Crystal & Symmetry & Functional & Remark & Energy relative to the Imm2 order [meV/atom] \\
\hline
copper germanium telluride & Cc & MS1 & doubtful: it includes the strain energy of another functional's geometry & 3.026 \\